According to vdW-DF-cx, trigonal La2PoI2 [#164] has a conventional cell volume (Z = 1) of 194.1 Å³.
At the PBEsol level, hexagonal silver lithium copper sulfide AgLi2CuS2 [#187] shows a unit cell volume of 93.69 Å³ and a number of formula units Z of 1.
According to r2SCAN, hexagonal yttrium oxide Y2O [#186] has a volume of the conventional unit cell (6 atoms) of 123.4 Å³.
According to r2SCAN+rVV10, monoclinic titanium platinum antimonide TiPt3Sb5 [#14] has a conventional cell volume of 1555 Å³, a number of atoms in the cell of 72 and a volume per atom of 21.60 Å³.
At the r2SCAN level, Ti8Nb2Al2Sn3 [P-6m2] shows a unit cell volume of 265.1 Å³, a number of atoms in the cell of 15 and a volume per atom of 17.67 Å³.
According to PET-OMat-S (machine-learned potential), monoclinic La3Y5Ge3Se5 [#8] has a unit cell volume of 855.4 Å³ and a number of atoms in the cell of 32.
At the r2SCAN level, tetragonal MoOSe [#129] shows a cell volume (6 atoms) of 93.72 Å³.
At the r2SCAN level, cubic potassium nickel hydride KNiH3 [#221] shows a volume of the conventional unit cell of 48.85 Å³ and a number of atoms in the cell of 5.
According to r2SCAN, trigonal Cd4STe3 [#156] has a unit cell volume of 261.3 Å³, a number of formula units Z of 1 and a volume per atom of 32.66 Å³.
According to r2SCAN, monoclinic cobalt niobium oxide CoNbO4 [#12] has a volume of the conventional unit cell (24 atoms) of 281.3 Å³.
At the r2SCAN level, monoclinic strontium titanium oxide SrTi2O5 [#5] shows a volume of the conventional unit cell (48 atoms) of 586.6 Å³ and a volume per atom of 12.22 Å³.
According to mBEEF, Pd2AuCoSn4 [P-3m1] has a conventional cell volume of 155.1 Å³, a number of atoms in the cell of 8 and a volume per atom of 19.38 Å³.
According to r2SCAN, rhombohedral Th2CTe [#166] has a unit cell volume (hexagonal axes, 12 atoms) of 300.1 Å³ and a volume per atom of 25.01 Å³.
At the r2SCAN level, orthorhombic MgGaNOF6 [#46] shows a unit cell volume of 534.8 Å³ and a number of atoms in the cell of 40.
At the PBEsol level, rhombohedral terbium silver sulfide TbAgS2 [#166] shows a unit cell volume (hexagonal axes, 12 atoms) of 242.9 Å³ and a volume per atom of 20.24 Å³.
According to r2SCANh, Y27BN26 [Fm-3m] has a conventional cell volume of 3186 Å³ and a number of atoms in the cell of 216.
At the MACE-MPA-0 (machine-learned potential) level, cubic MnFe intermetallic [#221] shows a cell volume V of 22.19 Å³ and a number of formula units Z of 1.
At the r2SCAN+U level, monoclinic lithium nickel manganese oxide Li4Ni3Mn5O16 [#10] shows a volume of the conventional unit cell of 270.8 Å³ and a number of atoms in the cell of 28.
According to PBEsol, Co2PdPtFe8 [C2/m] has a cell volume of 285.0 Å³, a number of formula units Z of 2 and a volume per atom of 11.88 Å³.
At the SevenNet-l3i5 (machine-learned potential) level, tetragonal Ni8Ga intermetallic [#139] shows a unit cell volume (Z = 2) of 199.4 Å³.
According to r2SCAN, orthorhombic La2LuNiAl3Ge2 [#38] has a unit cell volume of 377.6 Å³, a number of formula units Z of 2 and a volume per atom of 20.98 Å³.
At the TM level, tetragonal RhNi2Zn3 intermetallic [#123] shows a unit cell volume of 72.48 Å³ and a number of formula units Z of 1.
According to PBEsol, HfNiGe [P63mc] has a unit-cell volume of 91.32 Å³ and a number of formula units Z of 2.
At the r2SCAN level, monoclinic lanthanum platinum phosphide LaPt4P6 [#15] shows a unit cell volume of 768.7 Å³ and a number of formula units Z of 4.